Calculated properties

Within LDA, CaF$_{2}$ [Fm-3m] (at 5 GPa) is found to have a m$_{e}$* of 0.55 m₀. Within rVV10, HfZrO4 [Pc] (at 12 GPa) (remark: doubtful) is found to have a m$_{e}$* of 0.92 m₀. NaMgAs [P4/nmm] (-2% biaxial strain in the (001) plane) was studied in TASK (remark: doubtful), where its m$_{e}$* equals 0.36 m₀. Within rev-vdW-DF2, WMoTe4 [Cm] (remark: doubtful) is found to have a m$_{e}$* of 0.46 m₀.